PySCF (PBE-D3) gives strained Si(100) (ε = +2%) with AsH3 adsorbed at a Si–Ge surface dimer an E_b (intact molecule) of 0.752 eV, a H-transfer activation energy E_a of 0.328 eV, an E_b (dissociated molecule) of 2.27 eV and an energy gain from molecular to dissociative adsorption of 1.52 eV.